First-principles data

At the DFT (r2SCAN) level, Ag₂GeNiS₄ (P1, triclinic) shows a logarithmic derivative of the magnetic moment with respect to volume of 0.21 and a B of 64.1 GPa. According to DFT (r2SCAN), AsRh₂Sr₂ (C2/c, monoclinic) has a mean net atomic charge of Sr from Bader analysis of 1.30 e, a mean net atomic charge of Rh from Bader analysis of -1.00 e and a mean net atomic charge of As from Bader analysis of -0.60 e. At the DFT (r2SCAN) level, GeMg₂S₄ (Pnma, orthorhombic) (600 K) shows a κL,a of 1.6 W m⁻¹ K⁻¹, a lattice thermal conductivity along the b axis of 2.1 W m⁻¹ K⁻¹ and a c-axis lattice thermal conductivity of 2.8 W m⁻¹ K⁻¹. At the r2SCAN+U level, Ca3Mg2Fe(CO3)6 (P-1) (at 300 K) shows a size of cubic forces relative to harmonic forces in per cent for classical thermal motion of 13 and a four-phonon scattering as a percentage of all scattering of heat-carrying phonons of 15. According to r2SCAN+SOC, the (010) facet of BPt₂ (Pnnm, orthorhombic) (t_film = 11.2 Å) has a γ_surf of 2.12 J/m^2. According to r2SCAN+rVV10, C₆H₄Br₂S₃ (P2₁/c, monoclinic) has a mean net atomic charge of C from Bader analysis of -0.15 e, a mean net atomic charge of H from Bader analysis of 0.07 e, a mean net atomic charge of S from Bader analysis of 0.22 e and a mean net atomic charge of Br from Bader analysis of -0.01 e. According to hybrid DFT (HSE06), Ba₃C₄Co (C2/m, monoclinic) has a mean atomic volume of 20.8 Å3/atom. At the DFT (r2SCAN) level, Nb12SnSb3 (Pmmm) shows a density of states at the Fermi level with spin-orbit coupling of 0.76 per eV per atom. At the hybrid DFT (HSE06) level, a random alloy of SrZr0.375Hf0.625O3 (Pnma) shows a computed band gap with SOC of 5.67 eV and a computed direct band gap of 5.72 eV. According to r2SCAN+rVV10, the (010) facet of Ca₆Li₂Mg₃S₁₂Zr (C2, monoclinic) has a γ_surf of 0.68 J/m^2. According to hybrid DFT (HSE06), As₂Ba₂Mg₂O (P6₃/mmc, hexagonal) has a computed bandgap of 1.74 eV. At the DFT (r2SCAN) level, InTa₂Ti₂ (I4/mmm, tetragonal) shows a high-energy cut-off of the phonon spectrum of 31 meV.